monoclinic Ba2 Se5 Zn3 (Cm, monoclinic) | DFT-r2SCAN | total spin moment 0.00 μB/formula unit
tetragonal Co1 Fe1 Ti3 Zn1 (I4/mmm, tetragonal) | MS-PBEl (remark: another spin order may be lower) | total spin moment 0.96 μB/formula unit
monoclinic Bi1 Hf2 In1 O8 (P2, monoclinic) | DFT-PBEsol | total spin moment 0.00 μB/formula unit
trigonal Ni2 Pd1 (P-3m1, trigonal) | DFT (LDA) | total spin moment 1.64 μB/formula unit
orthorhombic Fe8 Mn1 Ni1 Pd2 (Pmm2, orthorhombic) | DFT-PBEsol (remark: doubtful; another spin order may be lower) | total spin moment 15.86 μB/formula unit
hexagonal Al2 Mn1 (P6/mmm, hexagonal) | DFT (LDA) (remark: not the ground state) | total spin moment 0.00 μB/formula unit
CoOs3Si4 (R3) | DFT-r2SCAN (remark: the magnetic order is undecided) | total spin moment 1.01 μB/formula unit
tetragonal PaSb2 (protactinium diantimonide) (P4/nmm, tetragonal) | DFT-r2SCAN | total spin moment 0.00 μB/formula unit
rhombohedral Mg3 Y2 Zn3 (R3m, rhombohedral) | DFT-r2SCAN | total spin moment 0.00 μB/formula unit
tetragonal Ba1 C2 K4 N4 S1 (I4/mmm, tetragonal) | DFT-r2SCAN | total spin moment 0.00 μB/formula unit
monoclinic Bi5 Fe1 O15 Ti3 (Cm, monoclinic) | DFT-r2SCAN (remark: other calculations of this phase find no net moment) | total spin moment 4.99 μB/formula unit
rock-salt scandium mononitride | DFT-PBE | total spin moment 0.00 μB/formula unit